Computed values

When LuFe₂B₂ in I4/mmm, tetragonal is calculated with DFT (r2SCAN), the G is 101 GPa, the E-modulus is 258 GPa, the Poisson's ratio is 0.28, the ρ is 9.30 g/cm3, the bulk modulus B is 194 GPa and the universal anisotropy index A^U is 4.4. We ran DFT (r2SCAN) on BaAg₅Ga₂ in Immm, orthorhombic and found that its G is 19.0 GPa, its E-modulus is 51.8 GPa, its Poisson's ratio is 0.36, its ρ is 7.90 g/cm3, its bulk modulus B is 62.4 GPa and its universal anisotropy index A^U is 1.2. We ran r²SCAN+rVV10 on C₁₅H₉BrN₂O in P1̄, triclinic and found that its G is 5.8 GPa, its E-modulus is 15.1 GPa, its Poisson's ratio is 0.31, its ρ is 1.72 g/cm3, its bulk modulus B is 11.3 GPa and its universal anisotropy index A^U is 6.2. We ran DFT (r2SCAN) on PrZnSbO in P4/nmm, tetragonal and found that its G is 27.6 GPa, its E-modulus is 73.1 GPa, its Poisson's ratio is 0.32, its ρ is 6.75 g/cm3, its bulk modulus B is 66.6 GPa and its universal anisotropy index A^U is 1.8. When LaCo2As2 in I4/mmm is calculated with DFT (r2SCAN), the G is 55 GPa and the E-modulus is 140 GPa. We ran r²SCAN+rVV10 on CaPtMoO₆ in P312, trigonal and found that its G is 46 GPa and its E-modulus is 121 GPa. When C10H8ClMnN3O2 in P-1 is calculated with r²SCAN+rVV10, the G is 4.8 GPa, the E-modulus is 12.6 GPa, the Poisson's ratio is 0.32, the ρ is 1.81 g/cm3, the bulk modulus B is 11.0 GPa and the universal anisotropy index A^U is 4.4. We ran DFT (r2SCAN) on ScZnGe in P6₃/mmc, hexagonal and found that its G is 58.9 GPa, its E-modulus is 145 GPa, its Poisson's ratio is 0.23, its ρ is 5.73 g/cm3, its bulk modulus B is 84.3 GPa and its universal anisotropy index A^U is 0.44. We ran r²SCAN+rVV10 on Bi₄Sb₂S₉ in C2/c, monoclinic and found that its G is 8.5 GPa, its E-modulus is 23.0 GPa, its Poisson's ratio is 0.35, its ρ is 5.46 g/cm3, its bulk modulus B is 25.3 GPa and its universal anisotropy index A^U is 3.4. When Rb₄K₂Fe₂O₅ in C2/m, monoclinic is calculated with r²SCAN+U, the G is 13.7 GPa, the E-modulus is 36.5 GPa, the Poisson's ratio is 0.33, the ρ is 3.65 g/cm3, the bulk modulus B is 35.7 GPa and the universal anisotropy index A^U is 1.6. We ran DFT (r2SCAN) on MnCoIrGa in F4̄3m, cubic and found that its G is 85.5 GPa, its E-modulus is 223 GPa, its Poisson's ratio is 0.30, its ρ is 11.9 g/cm3, its bulk modulus B is 188 GPa and its universal anisotropy index A^U is 1.6. When half-Heusler LiAlGe is calculated with DFT (r2SCAN), the G is 58.7 GPa, the E-modulus is 134 GPa, the Poisson's ratio is 0.14, the ρ is 3.33 g/cm3, the bulk modulus B is 62.4 GPa and the universal anisotropy index A^U is 0.03. When Mn2NiAuN in P4/mmm is calculated with DFT (r2SCAN), the G is 74.0 GPa, the E-modulus is 192 GPa, the Poisson's ratio is 0.30, the ρ is 10.2 g/cm3, the bulk modulus B is 156 GPa and the universal anisotropy index A^U is 0.15. When monoclinic CsHSO₄ is calculated with DFT (r2SCAN), the G is 7.1 GPa, the E-modulus is 19.0 GPa, the Poisson's ratio is 0.33, the ρ is 3.28 g/cm3, the bulk modulus B is 17.6 GPa and the universal anisotropy index A^U is 3.1. Experimentally, CsHSO4 (P21/c) has a density of 3.35 g/cm³. When Ca₄Ni₃CoSi₈O₂₄ in P2, monoclinic is calculated with r²SCAN+U, the G is 68.0 GPa, the E-modulus is 172 GPa, the Poisson's ratio is 0.27, the ρ is 3.79 g/cm3, the bulk modulus B is 119 GPa and the universal anisotropy index A^U is 0.40. When Fe₂CoAl in Immm, orthorhombic is calculated with DFT (r2SCAN), the G is 94 GPa and the E-modulus is 235 GPa. When GaI in Cmcm, orthorhombic is calculated with r²SCAN+rVV10, the G is 11 GPa and the E-modulus is 28 GPa. When Sc₃CoAl₃Si₂ in P6̄2m, hexagonal is calculated with DFT (r2SCAN), the G is 92.0 GPa, the E-modulus is 218 GPa, the Poisson's ratio is 0.18, the ρ is 3.72 g/cm3, the bulk modulus B is 115 GPa and the universal anisotropy index A^U is 0.17. We ran DFT (r2SCAN) on Y₃MgAl₈ in R3m, rhombohedral and found that its G is 43.0 GPa, its E-modulus is 109 GPa, its Poisson's ratio is 0.27, its ρ is 3.55 g/cm3, its bulk modulus B is 80.9 GPa and its universal anisotropy index A^U is 0.50. We ran DFT (PBEsol) on SnSb₂ in P3̄m1, trigonal and found that its G is 25 GPa and its E-modulus is 66 GPa. We ran DFT (r2SCAN) on MgCoRuSi in F-43m and found that its G is 103 GPa, its E-modulus is 257 GPa, its Poisson's ratio is 0.25, its ρ is 7.15 g/cm3, its bulk modulus B is 171 GPa and its universal anisotropy index A^U is 0.01. When Tb₃WO₆(BO₃) in P6₃, hexagonal is calculated with DFT (r2SCAN), the G is 67.3 GPa, the E-modulus is 174 GPa, the Poisson's ratio is 0.29, the ρ is 8.11 g/cm3, the bulk modulus B is 141 GPa and the universal anisotropy index A^U is 0.05. We ran DFT (r2SCAN) on HoNi₂P₂ in I4/mmm, tetragonal and found that its G is 92.8 GPa, its E-modulus is 234 GPa, its Poisson's ratio is 0.26, its ρ is 8.32 g/cm3, its bulk modulus B is 162 GPa and its universal anisotropy index A^U is 0.30. When Sr₂Ca₂SbAsO in I4mm, tetragonal is calculated with r²SCAN+rVV10, the G is 39.0 GPa, the E-modulus is 94.1 GPa, the Poisson's ratio is 0.21, the ρ is 4.29 g/cm3, the bulk modulus B is 53.4 GPa and the universal anisotropy index A^U is 0.17.